SnGeSe₄ [C2/m]
functional: rVV10
unit cell volume: 302.5 Å³
number of formula units Z: 2
volume per atom: 25.21 Å³

NbMo₂B₆ [P6/mmm]
functional: r2SCAN
cell volume V (9 atoms): 80.01 Å³

Hf₅CN₄ [I4/mmm]
functional: PBE
unit cell volume: 236.7 Å³
number of formula units Z: 2

Sr2AlGeAs [P21/m]
functional: r2SCAN
conventional cell volume (Z = 2): 298.2 Å³

CaGeO3 [C2/c]
functional: r2SCAN
volume of the conventional unit cell (60 atoms): 848.4 Å³

Ru2VGe [Fm-3m]
functional: r2SCAN
unit-cell volume (16 atoms): 214.1 Å³

C₇H₄I₂Se [P2₁/m]
functional: r2SCAN+D3(BJ)
unit cell volume: 441.0 Å³
number of formula units Z: 2

Y₂Rh₃Ge [R-3m]
functional: r2SCAN
volume of the unit cell (hexagonal axes): 317.7 Å³
number of formula units Z: 3

chalcopyrite BeGeN₂
functional: r2SCAN+U
unit cell volume: 147.0 Å³
number of formula units Z: 4

HgGaF₄ [P-1]
functional: HSE06+D3(BJ)
volume of the conventional unit cell (12 atoms): 173.7 Å³

RhAsP [P2₁/c]
functional: PBEsol
volume of the conventional unit cell: 192.1 Å³
number of atoms in the cell: 12
volume per atom: 16.01 Å³

Sr₂Cl₂BrI [R3m]
functional: revPBE+D3
unit cell volume (hexagonal axes): 628.8 Å³
number of formula units Z: 3

PbSiCO [P3m1]
functional: PBEsol
unit cell volume: 68.75 Å³
number of atoms in the cell: 4

Pb₂TeSe₆ [C2/m]
functional: r2SCAN+rVV10
unit cell volume: 498.0 Å³
number of atoms in the cell: 18

rock salt chromium(III) nitride [Fm-3m]
functional: MACE-MPA-0 (machine-learned potential)
cell volume (Z = 4): 69.22 Å³
volume per atom: 8.652 Å³

Ag₂GaBSi₂ [P-6m2]
functional: PET-OMAD-S (machine-learned potential)
unit cell volume (6 atoms): 96.59 Å³

V₂S [P4/nmm]
functional: vdW-DF3-opt1
unit-cell volume (Z = 2): 82.81 Å³

AgTiS2 [P-3m1]
functional: PBEsol
cell volume: 66.80 Å³
number of formula units Z: 1

Cd₂Mn₅Fe₂S₁₀ [P1]
functional: r2SCAN+rVV10
unit cell volume: 413.4 Å³
number of formula units Z: 1
volume per atom: 21.76 Å³

CaNpTcO₆ [P-31c]
functional: r2SCAN
unit cell volume: 248.9 Å³
number of atoms in the cell: 18
volume per atom: 13.83 Å³

CuAgMnSbS₄ [I-4]
functional: r2SCAN
unit cell volume: 356.5 Å³
number of atoms in the cell: 16

KLaMoO₄ [P4/nmm]
functional: PBEsol
volume of the unit cell: 202.9 Å³
number of formula units Z: 2

Fe₂Hf₃Si₄ [C2/m]
functional: PBEsol
unit cell volume: 264.9 Å³
number of formula units Z: 2
volume per atom: 14.71 Å³

half-Heusler ZrPtSn
functional: HSE06
unit-cell volume: 256.9 Å³
number of atoms in the cell: 12